Calculated properties

1. hexagonal cesium hexabromohafnate (Cs₂HfBr₆) (P6₃mc, hexagonal): r2SCAN+rVV10 conventional cell volume (18 atoms) 620.5 Å³
2. tetragonal Li₂TaSe₂ (P-4m2, tetragonal): PBEsol conventional cell volume (Z = 1) 99.12 Å³
3. alpha-zirconium (P6₃/mmc, hexagonal): PBEsol conventional cell volume 44.95 Å³, number of atoms in the cell 2
4. K6TaNbS16 (C2): PBE conventional cell volume 1322 Å³, number of formula units Z 2
5. monoclinic LaTi₇O₁₂ (Cc, monoclinic): r2SCAN+U conventional cell volume (Z = 4) 939.2 Å³
6. orthorhombic MgSn₂ZnTe₄ (Pmm2, orthorhombic): PET-OMAD-S (machine-learned potential) conventional cell volume 273.9 Å³, number of formula units Z 1
7. HfNb2VC4 (R3m): PBEsol conventional cell volume (hexagonal axes) 257.4 Å³, number of atoms in the cell 24
8. K2GeBr4 (I4/mmm): PBE0 conventional cell volume (14 atoms) 500.5 Å³
9. tetragonal NbPt₄ (I4/m, tetragonal): PBEsol conventional cell volume (10 atoms) 153.3 Å³, volume per atom 15.33 Å³
10. LiNbO3 (R3): HSE06 conventional cell volume (hexagonal axes) 648.0 Å³, number of formula units Z 12
11. monoclinic ZnCd₄Se₂Te₃ (Cm, monoclinic): PBEsol conventional cell volume 606.5 Å³, number of formula units Z 2
12. orthorhombic AuLi (Pmma, orthorhombic): HSE06 conventional cell volume 60.82 Å³, number of formula units Z 2